Calculated properties

According to PBEsol, a (100)-oriented ordered Zr0.5Ti0.5O2 surface (space group #119) (d_slab = 5.9 Å) has an E_vac − E_VBM of 6.69 eV.